DFT results

r2SCAN predicts that LaPd5 (space group P6/mmm) (remark: without LO-TO splitting) has a highest phonon wavenumber at q = 0 (without LO–TO splitting) of 263 cm⁻¹.
r2SCAN+U gives SnCr<sub>7</sub>Al<sub>7</sub>TlSb<sub>8</sub>O<sub>48</sub> (space group C2) a mean atomic volume of 10.3 Å³ per atom.
r2SCAN+rVV10 predicts that C<sub>6</sub>H<sub>4</sub>F<sub>2</sub>O (space group P2<sub>1</sub>2<sub>1</sub>2<sub>1</sub>) has an electron mass parallel to the a-axis of 2.0 m0 and an electron m* (∥ b) of 5.3 m0.
r2SCAN predicts that AlAuY<sub>2</sub> (space group P4/mmm) has an average Bader volume of Y of 16.7 Å3, an average Bader volume of Au of 31.9 Å3 and an average Bader volume of Al of 29.0 Å3.
r2SCAN predicts that inverse spinel CuGa2O4 (space group Imma) (at 600 K) has a cutoff frequency for 50% of the phonon heat transport of 72 cm⁻¹ and a cutoff frequency for 90% of the phonon heat transport of 208 cm⁻¹.
r2SCAN+rVV10 shifted to the HSE06 gap gives C<sub>20</sub>H<sub>24</sub>Cl<sub>2</sub>N<sub>8</sub>Ru (space group I4) an optical absorption edge at 1 μm⁻¹ (direct transitions only) of 2.82 eV, a calculated E<sub>onset</sub> − E<sub>g</sub> of 0.00 eV, an optical absorption edge at 10 μm⁻¹ (direct transitions only) of 2.85 eV, an absorption coefficient at 589 nm from direct transitions of 0.00 per μm and an ideal solar cell efficiency for a 0.5 μm thick absorber with direct absorption only of 6.8 %.
HSE06 predicts that holes trapped by the film itself in amorphous Zr2Al2O7 (mean over sites) (remark: this method missed its lab check; a learned potential made the glass) has a vertical level position in the gap measured from E<sub>V</sub>, charge change +1 to 0 of 2.68 eV and an E<sub>c</sub> − E<sub>vert</sub>(+1→0) of 2.59 eV.
PBEsol predicts that Fe<sub>3</sub>V (space group I4/mmm) (remark: doubtful) has a formation energy per atom of -0.04 eV/atom.
r2SCAN+D3(BJ) predicts that IrCrTe (space group Cmcm) (under 4 GPa pressure) has a maximum first-shell bond length around chromium of 2.742 Å and a relative change in volume ΔV/V<sub>0</sub> of -6.199 %.
r2SCAN+rVV10 predicts that a TlCs<sub>2</sub>P<sub>7</sub>(11-1) slab (space group Cc) has a surface energy of 0.18 J/m2.
PBEsol predicts that Ti2GaN (space group R3m) has a formation energy per atom of -1.32 eV/atom.
r2SCAN predicts that CrB-type SrSi has an electron–phonon coupling constant λ of 0.18, a proportion of the total e-ph coupling strength λ carried by the three lowest-lying branches of 17 %, a T<sub>c</sub> of 0.00 K, a T<sub>c</sub> (anisotropic) of 0.00 K, a phonon-enhanced Sommerfeld coefficient of 1.5 mJ/(K² mol of formula units) and an electronic density of states N(E<sub>F</sub>) for both spin directions of 0.28 per eV per atom.
LDA predicts that 4H-SnS<sub>2</sub> (space group P6<sub>3</sub>mc) (ε<sub>biax</sub> = +1% in the (0001) plane) has a strain-induced change in total energy of 1.959 meV/atom and an average in-plane stress (tensile positive) of 1.399 GPa.
HSEsol gives a (100) slab of Pd<sub>2</sub>BaSb<sub>2</sub> (approximately 7 Å thick) a work function Φ of 3.89 eV.
r2SCAN predicts that monoclinic Cu<sub>2</sub>SiS<sub>3</sub> has a maximum polar-mode LO frequency ω<sub>LO</sub> of 578 cm⁻¹.
r2SCAN + SOC gives electrons as charge carriers in TlZr<sub>2</sub>C MAX phase (remark: The undoped crystal's own electrons and holes change the coefficient by 10 μV/K or more up to 10²¹ per cm³ at 300 K, up to 10²¹ at 600 K and up to 10²¹ at 900 K, and the second set's often at heavier doping and lower temperature too. Those values, of which some even have their sign reversed, hang on the overlap, and on giving electrons and holes the same relaxation time. r2SCAN can close a real gap. HSE06 gives these bands no gap) a Seebeck coefficient S at T = 600 K and doping concentration 1e+18 cm⁻³ of 16 μV K⁻¹, a Seebeck coefficient S at T = 600 K and doping concentration 1e+19 cm⁻³ of 16 μV K⁻¹, a Seebeck coefficient S at T = 600 K and doping concentration 1e+20 cm⁻³ of 16 μV K⁻¹ and a Seebeck coefficient S at T = 600 K and doping concentration 1e+21 cm⁻³ of 14 μV K⁻¹.
r2SCAN+rVV10 predicts that Sb2Br9 (space group P-3m1) has an unscreened plasma frequency along a of 1.85 eV, a plasma energy along the b direction of 1.85 eV, an intraband plasma frequency for c-axis polarisation of 0.75 eV and an ω<sub>p</sub> (maximum over directions) of 1.85 eV.
r2SCAN with HSE06 band edges gives P vacancy in chalcopyrite ZnSiP2 (space group I-42d) (in the growth that favours it most) a defect formation energy at the valence band maximum (q = +3) of 1.76 eV, a defect formation energy at the valence band maximum (q = +2) of 1.67 eV, a defect formation energy at the valence band maximum (q = +1) of 1.56 eV, a defect formation energy at the valence band maximum (q = 0) of 2.52 eV, a defect formation energy at the valence band maximum (q = -1) of 3.80 eV and a defect formation energy at the valence band maximum (q = -2) of 5.91 eV.
r2SCAN gives Hf3Tc2In (space group P4/mmm) an average interband ε₂ between 800 and 2500 nm of 18.
r2SCAN+U predicts that FeNaPO<sub>4</sub> (space group Pnma) has an EFG tensor eigenvalue V<sub>zz</sub> for P of -0.82 ×10²¹ V/m² and an EFG asymmetry parameter η at the P site of 0.35.
r2SCAN gives Sc<sub>6</sub>As<sub>2</sub>P<sub>3</sub>Te (space group C2/m) a ρλ product along the least favorable axis of 42.4 ×10⁻¹⁶ Ω m².
r2SCAN gives the (Ti<sub>Al</sub>–Zr<sub>Al</sub>) defect complex in sapphire (Al<sub>2</sub>O<sub>3</sub>) a complex binding energy (positive if bound) for (Ti<sub>Al</sub>–Zr<sub>Al</sub>)<sup>+2</sup> from Ti<sub>Al</sub><sup>+1</sup> + Zr<sub>Al</sub><sup>+1</sup> of -0.33 eV, a complex binding energy (positive if bound) for (Ti<sub>Al</sub>–Zr<sub>Al</sub>)<sup>+1</sup> from Ti<sub>Al</sub><sup>0</sup> + Zr<sub>Al</sub><sup>+1</sup> of 0.23 eV, a complex binding energy (positive if bound) for (Ti<sub>Al</sub>–Zr<sub>Al</sub>)<sup>0</sup> from Ti<sub>Al</sub><sup>0</sup> + Zr<sub>Al</sub><sup>0</sup> of 1.45 eV, a complex binding energy (positive if bound) for (Ti<sub>Al</sub>–Zr<sub>Al</sub>)<sup>-1</sup> from Ti<sub>Al</sub><sup>-1</sup> + Zr<sub>Al</sub><sup>0</sup> of 1.45 eV and a complex binding energy (positive if bound) for (Ti<sub>Al</sub>–Zr<sub>Al</sub>)<sup>-2</sup> from Ti<sub>Al</sub><sup>-1</sup> + Zr<sub>Al</sub><sup>-1</sup> of 1.11 eV.
r2SCAN gives NiHoGe<sub>3</sub> (space group Cmmm) a C11 of 195 GPa, a C12 of 71.2 GPa, a C13 of 50.5 GPa, a C22 of 265 GPa, a C23 of 52.6 GPa and a C33 of 187 GPa.
r2SCAN+rVV10 gives glassy Ge<sub>18</sub>Si<sub>12</sub>Te<sub>70</sub> (remark: a learned potential made the glass; its conductivities tend to be high) a k<sub>min</sub>(300 K) in the Cahill-Pohl model of 0.24 W/(m K), a high-temperature k<sub>min</sub> from the Cahill model of 0.25 W/(m K), a longitudinal acoustic (LA) sound velocity v<sub>LA</sub> of 2.23 km s⁻¹ and a shear-wave velocity V<sub>S</sub> of 1.25 km s⁻¹.